First-principles data

Within HSE06, foordite (tin niobate) is found to have a unit cell volume (36 atoms) of 467.2 Å³.

fcc ruthenium was studied in LDA, where its cell volume (4 atoms) equals 52.75 Å³.

tetragonal Ba<sub>2</sub>Cu<sub>4</sub>Zn<sub>3</sub>Ga (space group P-4m2, No. 115) was studied in GGA-PBEsol, where its conventional cell volume (10 atoms) equals 196.2 Å³ and its volume per atom equals 19.62 Å³.

Within r²SCAN, cubic Ba<sub>2</sub>TiTaO<sub>6</sub> (space group Fm-3m, No. 225) is found to have a cell volume (40 atoms) of 533.0 Å³ and a volume per atom of 13.32 Å³.

TiWP2 (space group P-6m2) was studied in GGA-PBE, where its unit cell volume equals 59.56 Å³ and its number of atoms in the cell equals 4.

orthorhombic Li<sub>8</sub>SiGeO<sub>8</sub> (space group Amm2, No. 38) was studied in rigid-ion Morse (force field), where its cell volume V equals 342.7 Å³ and its number of formula units Z equals 2.

hexagonal RhCu<sub>7</sub> (space group P-6m2, No. 187) was studied in GGA-PBEsol, where its unit-cell volume (Z = 1) equals 102.8 Å³ and its volume per atom equals 12.86 Å³.

orthorhombic K<sub>2</sub>CuSb (space group Cmcm, No. 63) was studied in HSEsol, where its conventional cell volume (Z = 4) equals 508.8 Å³ and its volume per atom equals 31.80 Å³.

Within GFN1-xTB (tight binding), Co3NiSi8 (space group Pm-3m) is found to have a volume of the conventional unit cell (Z = 1) of 166.6 Å³.

Within r2SCAN+U, Ca2Mn3F10 (space group R-3m) is found to have a unit cell volume (hexagonal axes, 45 atoms) of 552.6 Å³ and a volume per atom of 12.28 Å³.

Within r²SCAN, orthorhombic YBiF<sub>6</sub> (space group Pmn2<sub>1</sub>, No. 31) is found to have a unit cell volume of 211.4 Å³ and a number of formula units Z of 2.

hexagonal Ti<sub>2</sub>CuBe<sub>3</sub> (space group P6<sub>3</sub>/mmc, No. 194) was studied in r²SCAN, where its unit cell volume equals 139.4 Å³, its number of atoms in the cell equals 12 and its volume per atom equals 11.62 Å³.